compound & symmetry & case & method & outward displacement of the outermost Ho atoms relative to the slab centre [angstrom] \\
\hline
Ho2Cu(SO4)2(TeO3)2 & P-1 & (001)-oriented surface, terminated by Ho over O & r²SCAN & -0.49 \\